We ran r²SCAN+rVV10 with HSE06 band edges on an As-site vacancy (V_{As}) in CuPt-ordered In₂AsP and found that its 0–0 transition energy for hole capture starting from charge state 0 is 0.58 eV, its structural relaxation energy after a defect of charge 0 captures a hole is 0.32 eV, its mean phonon energy ħω for hole capture at q = 0 is 12 meV, its lower-bound estimate of the Huang–Rhys parameter S for hole trapping in charge state 0 is 26.4 and its classical activation barrier to radiationless hole capture at a centre of charge 0 is 0.05 eV.
When an Ag antisite on the In site (Ag_{In}) in Ag₂InAlTe₄ in No. 82 is calculated with r²SCAN+rVV10 with HSE06 band edges (remark: further charges may be stable), the 0–0 transition energy for hole capture starting from charge state -2 is 0.89 eV, the structural relaxation energy after a defect of charge -2 captures a hole is 0.06 eV, the emission peak energy for radiative hole capture in charge state -2 is 0.82 eV and the emission bandwidth at 300 K for hole capture by a center of charge -2 is 0.13 eV.
We ran r²SCAN with HSE06 band edges on a Se-site vacancy (V_{Se}) in CuAlTeSe in No. 9 and found that its 0–0 transition energy for hole capture starting from charge state -1 is 1.18 eV, its structural relaxation energy after a defect of charge -1 captures a hole is 0.16 eV, its mean phonon energy ħω for hole capture at q = -1 is 25 meV, its lower-bound estimate of the Huang–Rhys parameter S for hole trapping in charge state -1 is 6.3, its classical activation barrier to radiationless hole capture at a centre of charge -1 is 1.67 eV and its emission peak energy for radiative hole capture in charge state -1 is 1.02 eV.
When F on O's site in Ca2Pt3O8 in R-3m (site 18h at 0.15 0.85 0.24) is calculated with r²SCAN with HSE06 band edges, the ZPL energy for electron capture by the +1 charge state is 1.46 eV.
When a N-site vacancy (V_{N}) in C₁₄H₁₀N₆S₄Zn in No. 18 (Wyckoff position 4c at (0.11, 0.05, 0.4)) is calculated with r²SCAN+rVV10 with HSE06 band edges (remark: further charges may be stable), the 0–0 transition energy for hole capture starting from charge state 0 is 1.10 eV, the structural relaxation energy after a defect of charge 0 captures a hole is 0.53 eV, the mean phonon energy ħω for hole capture at q = 0 is 79 meV, the classical activation barrier to radiationless hole capture at a centre of charge 0 is 0.16 eV, the emission peak energy for radiative hole capture in charge state 0 is 0.57 eV and the emission bandwidth at 300 K for hole capture by a center of charge 0 is 0.50 eV.
We ran r²SCAN with HSE06 band edges on Bi-site Mg (Mg_{Bi}) in Bi₂P₄O₁₃ in No. 15 (remark: further charges may be stable) and found that its ZPL energy for electron capture by the 0 charge state is 4.94 eV, its lattice relaxation energy for electron capture by the 0 charge state is 1.46 eV, its average phonon energy ⟨ħω⟩ for electron trapping at a defect of charge 0 is 73 meV, its classical barrier for electron capture by multiphonon emission at a center of charge 0 is 2.07 eV, its PL band maximum ħω_max for radiative capture of a CBM electron in charge state 0 is 3.48 eV and its full width at half maximum of the emission band at 300 K for electron capture at charge 0 is 0.82 eV.
We ran DD-RSH-CAM on C-site Mo (Mo_{C}) in 4H-SiC (Wyckoff position 2b at (1/3, 2/3, 0.44)) (remark: further charges may be stable) and found that its 0–0 transition energy for hole capture starting from charge state 0 is 1.87 eV, its structural relaxation energy after a defect of charge 0 captures a hole is 0.30 eV, its mean phonon energy ħω for hole capture at q = 0 is 75 meV, its lower-bound estimate of the Huang–Rhys parameter S for hole trapping in charge state 0 is 4.0, its classical activation barrier to radiationless hole capture at a centre of charge 0 is 2.08 eV and its emission peak energy for radiative hole capture in charge state 0 is 1.57 eV.
We ran r²SCAN with HSE06 band edges on an O-site vacancy (V_{O}) in PrInO₃ perovskite (8d site (0.2, 0.56, 0.69)) (remark: further charges may be stable) and found that its 0–0 transition energy for hole capture starting from charge state +1 is 2.55 eV, its structural relaxation energy after a defect of charge +1 captures a hole is 0.93 eV, its mean phonon energy ħω for hole capture at q = +1 is 42 meV, its lower-bound estimate of the Huang–Rhys parameter S for hole trapping in charge state +1 is 22.1, its classical activation barrier to radiationless hole capture at a centre of charge +1 is 0.71 eV and its emission peak energy for radiative hole capture in charge state +1 is 1.62 eV.
When Sb-site O (O_{Sb}) in CdAlSbTe in No. 160 is calculated with r²SCAN+rVV10 with HSE06 band edges, the 0–0 transition energy for hole capture starting from charge state 0 is 1.07 eV, the structural relaxation energy after a defect of charge 0 captures a hole is 0.59 eV, the mean phonon energy ħω for hole capture at q = 0 is 20 meV, the lower-bound estimate of the Huang–Rhys parameter S for hole trapping in charge state 0 is 28.6, the classical activation barrier to radiationless hole capture at a centre of charge 0 is 0.10 eV and the emission peak energy for radiative hole capture in charge state 0 is 0.48 eV.
We ran r²SCAN with HSE06 band edges on an O-site vacancy (V_{O}) in Mg₂TiO₄ in No. 91 (8d site (0.03, 0.26, 0.75)) (remark: further charges may be stable) and found that its 0–0 transition energy for hole capture starting from charge state +1 is 3.70 eV, its structural relaxation energy after a defect of charge +1 captures a hole is 1.55 eV, its mean phonon energy ħω for hole capture at q = +1 is 55 meV, its lower-bound estimate of the Huang–Rhys parameter S for hole trapping in charge state +1 is 28.3, its classical activation barrier to radiationless hole capture at a centre of charge +1 is 0.75 eV and its emission peak energy for radiative hole capture in charge state +1 is 2.16 eV.
We ran r²SCAN with HSE06 band edges on an O-site vacancy (V_{O}) in B1 CaO (remark: further charges may be stable) and found that its ZPL energy for electron capture by the +2 charge state is 3.19 eV, its average phonon energy ⟨ħω⟩ for electron trapping at a defect of charge +2 is 54 meV and its PL band maximum ħω_max for radiative capture of a CBM electron in charge state +2 is 2.41 eV.
When Ti-site Nb (Nb_{Ti}) in TiSn₉O₂₀ in No. 12 is calculated with r²SCAN with HSE06 band edges (remark: further charges may be stable; Its formation energy is below zero at every Fermi level, so either the crystal takes up this defect in bulk, or a competing phase that would limit it isn't listed), the 0–0 transition energy for hole capture starting from charge state 0 is 2.64 eV, the structural relaxation energy after a defect of charge 0 captures a hole is 0.74 eV, the mean phonon energy ħω for hole capture at q = 0 is 79 meV, the lower-bound estimate of the Huang–Rhys parameter S for hole trapping in charge state 0 is 9.3 and the emission peak energy for radiative hole capture in charge state 0 is 1.90 eV.
When O-site S (S_{O}) in baddeleyite (ZrO₂) (Wyckoff position 4e at (0.43, 0.17, 0.66)) is calculated with r²SCAN with HSE06 band edges (remark: further charges may be stable), the ZPL energy for electron capture by the +2 charge state is 2.91 eV, the lattice relaxation energy for electron capture by the +2 charge state is 2.41 eV, the average phonon energy ⟨ħω⟩ for electron trapping at a defect of charge +2 is 32 meV, the Huang–Rhys factor (lower bound) for electron capture in the +2 charge state is 76.2 and the classical barrier for electron capture by multiphonon emission at a center of charge +2 is 0.03 eV.
We ran r²SCAN with HSE06 band edges on a P antisite on the Al site (P_{Al}) in Al₂AsP in No. 115 and found that its ZPL energy for electron capture by the +2 charge state is 0.97 eV, its lattice relaxation energy for electron capture by the +2 charge state is 0.24 eV, its average phonon energy ⟨ħω⟩ for electron trapping at a defect of charge +2 is 35 meV, its Huang–Rhys factor (lower bound) for electron capture in the +2 charge state is 6.9, its classical barrier for electron capture by multiphonon emission at a center of charge +2 is 0.53 eV and its PL band maximum ħω_max for radiative capture of a CBM electron in charge state +2 is 0.72 eV.
When Sb-site O (O_{Sb}) in CdGaSbS in No. 160 is calculated with r²SCAN+rVV10 with HSE06 band edges, the 0–0 transition energy for hole capture starting from charge state -1 is 0.62 eV, the structural relaxation energy after a defect of charge -1 captures a hole is 0.57 eV, the mean phonon energy ħω for hole capture at q = -1 is 19 meV, the lower-bound estimate of the Huang–Rhys parameter S for hole trapping in charge state -1 is 29.7 and the classical activation barrier to radiationless hole capture at a centre of charge -1 is 0.00 eV.
We ran r²SCAN+rVV10 with HSE06 band edges on S-site P (P_{S}) in Se₂S in No. 5 and found that its ZPL energy for electron capture by the 0 charge state is 1.23 eV, its lattice relaxation energy for electron capture by the 0 charge state is 0.17 eV, its average phonon energy ⟨ħω⟩ for electron trapping at a defect of charge 0 is 23 meV, its Huang–Rhys factor (lower bound) for electron capture in the 0 charge state is 7.3, its classical barrier for electron capture by multiphonon emission at a center of charge 0 is 1.66 eV and its PL band maximum ħω_max for radiative capture of a CBM electron in charge state 0 is 1.06 eV.